r2SCAN shifted to the HSE06 gap run on Ag3CuF6 in R-3 finished: ordinary index no at 589 nm (E ⊥ c) = 1.63, index of refraction for c-polarized light (589 nm) = 1.25
HSE run on Ba4HfTi3O12 in I4mm, (110) surface, ending in half a plane of O over Ba2Ti2O2, from the bulk band edges finished: VBM depth below vacuum = 6.68 eV
r2SCAN-L run on Ni3Sn4 in C2/m, monoclinic, under 15 GPa pressure finished: electronic density of states near the Fermi level (within about 0.2 eV) = 0.355 states/eV per atom
PET-OMat-S (machine-learned potential) run on Nb5Ge in Cmmm, orthorhombic finished: lowest zone-center optical phonon frequency (negative if imaginary) = 91.60 cm⁻¹
r²SCAN run on SrPd4Ga6 in P-6m2 finished: Im ε_inter at ħω = 0.5 eV = 92, Im ε_inter at ħω = 0.75 eV = 92, Im ε_inter at ħω = 1 eV = 46, Im ε_inter at ħω = 1.25 eV = 29, Im ε_inter at ħω = 1.5 eV = 26, Im ε_inter at ħω = 2 eV = 15
WC run on K2BaS2 in I4/mmm, tetragonal finished: lowest zone-center optical phonon frequency (negative if imaginary) = -39.60 cm⁻¹
r²SCAN run on α-quartz GeO2, Cl diffusing interstitially, +1 charge state (remark: this method missed its lab check) finished: migration energy Em parallel to [0 0 1] = 0.95 eV
PET-OMAD-S (machine-learned potential) run on ReB2 in R-3m, rhombohedral, (10-10) in-plane biaxial strain of -0.8% finished: strain-induced change in total energy = 2.533 meV atom⁻¹, half-trace of the in-plane stress tensor (compression negative) = -5.724 GPa
r2SCAN + spin-orbit coupling run on HfCrAl in Amm2 finished: net spin magnetization = 0.27 T
r²SCAN run on Ag5As in Amm2, orthorhombic finished: optical dielectric constant (real part, 633 nm) = -16, imaginary relative permittivity (2nk) at 633 nm = 20
G₀W₀@r2SCAN (with r2SCAN's spin-orbit coupling added) run on Na4CdP2 in Cc, monoclinic finished: theoretical minimum direct band gap (G0W0+SOC) = 1.46 eV, theoretical minimum direct gap minus fundamental gap from G0W0 with spin-orbit coupling = 0.00 eV
r2SCAN+U run on ZnFeGaO4 in Imma finished: E above hull = 7 meV atom⁻¹, theoretical density = 5.73 g/cc